Computed values

CoCs3O4 in No. 62
functional: r2SCAN+U
unit cell volume: 710.7 Å³
number of formula units Z: 4